[HSE] InVMo2O8 (space group P-3m1): sizes of the largest moments within atomic spheres (V) = 1.50 μB
[Stillinger-Weber (force field)] Cd6ZnS7 (space group No. 160): elastic constant C44 = 37.41 GPa, Poisson's ratio (Hill average) = 0.243, longitudinal speed of sound in a polycrystal = 5.047 km/s, transverse speed of sound in a polycrystal = 2.941 km/s, elastic Debye temperature = 336.6 K
[PET-MAD-S 1.6 (machine-learned potential)] Sc4As3Se (space group No. 65): shear modulus (Hill average) = 56.79 GPa, Young's modulus (Hill average) = 138.8 GPa, Poisson's ratio (Hill average) = 0.222, longitudinal speed of sound in a polycrystal = 5.699 km/s, transverse speed of sound in a polycrystal = 3.407 km/s, elastic Debye temperature = 410.0 K
[r2SCAN+rVV10 with HSE06 band edges] ZrSeS on PtTe2 (remark: unreliable, as it has next to no gap): electron barrier from the lower sheet into the upper = -0.662 eV
[r2SCAN+U] SrVMoO6 (space group No. 1): mean electron effective mass = 6.30 electron masses
[MACE-MPA-0 (machine-learned potential)] AlIn3PAsSb2 (space group Cm): formation energy = -0.20 eV per atom
[r²SCAN] Mg4NiAu2 (space group No. 166): formation energy = -0.42 eV per atom
[TM] MnN (space group I4/mmm): calculated band gap = 0.00 eV
[r²SCAN] Li6VO5Cl (space group No. 216): energy above hull = 26 meV/atom, cohesive energy = 4.60 eV/atom, density = 2.34 g/cm³
[rev-vdW-DF2] ordered AuPSe1.5S0.5 (space group No. 1): density of states within about 0.4 eV of the Fermi level = 0.217 states/eV per atom
[HSE] AgInSe2 (space group No. 166), Cu substitutional on Ag (CuAg), substitution level 1/7: density of states within about 0.4 eV of the Fermi level = 0.253 states/eV per atom
[HSE] CaCoF5 (space group No. 12), (001) biaxial strain, ε = -2%: net magnetic moment = 0.00 μB per atom
[PET-OMat-S (machine-learned potential)] ordered Mg0.5Cd0.25Zn0.25S (space group No. 156) (remark: without LO-TO splitting): highest zone-center phonon frequency = 383 cm⁻¹
[r2SCAN+rVV10] C8H12O2 (space group P-1): energy above hull = 105 meV/atom, cohesive energy = 4.64 eV/atom, density = 1.34 g/cm³
[r²SCAN] Sc5ZrIn6 (space group No. 71): log moment slope with log volume = 0.44, hydrostatic bulk modulus = 74.0 GPa
[r²SCAN] LiTi3S4 (space group No. 164), (10-11)-oriented surface: surface energy = 0.80 J/m²
[r²SCAN] LiPd7 (space group No. 225): net magnetic moment = 0.20 μB per atom
[r²SCAN] La6Ir2PtAu3 (space group No. 12): formation energy = -0.93 eV per atom
[r2SCAN+rVV10] Rb2TlSb2 (space group No. 12): field gradient Vzz (Tl) = -16.0 ×10²¹ V/m², field gradient's asymmetry (Tl) = 0.80
[HSE] CaWON2 (space group No. 1): calculated least direct gap = 1.76 eV, calculated band gap with spin-orbit coupling = 1.62 eV, calculated least direct gap with spin-orbit coupling = 1.75 eV
[r2SCAN+D3(BJ)] Sb2TeSe2 (space group No. 12): mean distance from Te to its 3 nearest neighbours = 2.974 Å, mean distance from Se to its 3 nearest neighbours = 2.876 Å
[GGA-PBEsol] Sr2AgO2Br (space group No. 166): lowest optical phonon at the zone centre (negative if imaginary) = 53.43 cm⁻¹, mean lattice thermal conductivity at 300 K = 3.838 W/(m K), lattice thermal conductivity across the c axis at 300 K = 4.009 W/(m K), lattice thermal conductivity along the c axis at 300 K = 3.494 W/(m K), mean lattice thermal conductivity at 300 K with a single isotope of each element = 3.870 W/(m K)
[r2SCAN+U] alpha-NaCoO2, for T = 300 K: lattice thermal conductivity within one 100 nm grain (a) = 36 W/(m K), lattice thermal conductivity within one 100 nm grain (b) = 36 W/(m K), lattice thermal conductivity within one 100 nm grain (c) = 8.8 W/(m K)
[r2SCAN+U+rVV10] Hg3VO2F6 (space group No. 12): quadrupole coupling size (O) = 8.99 MHz, highest NQR line (O) = 2.69 MHz
[r²SCAN] Cs2RbTlCl4 (space group I4/mmm): lowest optical phonon at the zone centre (negative if imaginary) = -51.02 cm⁻¹
[r²SCAN] WRh7 (space group Fm-3m): states at Fermi level with spin-orbit coupling = 0.87 per eV per atom, cohesive energy with spin-orbit coupling = 5.65 eV/atom
[r²SCAN] La6Sb4O12Te3 (space group No. 227) (remark: without LO-TO splitting): highest zone-center phonon frequency = 639 cm⁻¹
[r2SCAN+SOC] FrLi3S2 (space group No. 164): hole mass (harmonic mean over directions) = 2.914 m_e
[r2SCAN + spin-orbit coupling] BiScO4 (space group Cmmm) (remark: The undoped crystal's own electrons and holes change the coefficient by 10 μV/K or more up to 10¹⁹ per cm³ at 900 K, and the second set's often at heavier doping and lower temperature too. Those values, of which some even have their sign reversed, hang on the gap, and on giving electrons and holes the same relaxation time. r2SCAN usually makes a gap too narrow. HSE06 gives these bands a gap of 1.80 eV): undoped conductivity over relaxation time (600 K) = 0.0024 ×10¹⁸ per Ω m s, undoped conductivity over relaxation time (900 K) = 0.055 ×10¹⁸ per Ω m s
[r²SCAN] Ag5In4 (space group P-1): reflectance (450 nm) = 77 %, reflectance (550 nm) = 79 %, reflectance (633 nm) = 80 %, reflectance (650 nm) = 81 %
[r2SCAN+rVV10] FrYbMnSe3 (space group Cmcm): nearest neighbours (Mn–Se) = 2.46 Å, nearest neighbours (Yb–Se) = 2.86 Å, nearest neighbours (Fr–Se) = 3.69 Å
[r²SCAN] La3Ir2Ga3 (space group No. 12): electrons per atom (filled shells, La 5d) = 2.1, band centre from the Fermi level (filled shells, La 5d) = -2.52 eV, electrons per atom (filled shells, La 4f) = 0.2, band centre from the Fermi level (filled shells, La 4f) = -1.80 eV, electrons per atom (filled shells, Ir 5d) = 8.0, band centre from the Fermi level (filled shells, Ir 5d) = -2.90 eV